In2Ge3Sb2 (Pm) was studied in HSE06+D3, where its volume of the unit cell equals 803.3 Å³, its number of atoms in the cell equals 28 and its volume per atom equals 28.69 Å³.
PdFeNb6 (Pm-3) was studied in PBEsol, where its unit-cell volume (Z = 1) equals 130.6 Å³.